Li3Al3(PO4)3(OH)2F in P1
functional: r2SCAN
E_hull: 1 meV atom⁻¹
cohesive energy (E_coh): 5.41 eV atom⁻¹
density: 3.05 g/cm³

AsPoBr in P3m1
functional: r²SCAN+rVV10
E_hull: 4 meV atom⁻¹
cohesive energy (E_coh): 2.56 eV atom⁻¹
density: 6.91 g/cm³
ΔEf with SOC: -0.190 eV atom⁻¹

ordered Mg₀.₅Cd₀.₅NpO₄ in Cmmm
functional: r²SCAN+U
E_hull: 8 meV atom⁻¹
density: 7.76 g/cm³

In2WO6 in P212121
functional: r2SCAN
E_hull: 8 meV atom⁻¹
cohesive energy (E_coh): 5.36 eV atom⁻¹
density: 7.65 g/cm³
ΔEf with SOC: -2.041 eV atom⁻¹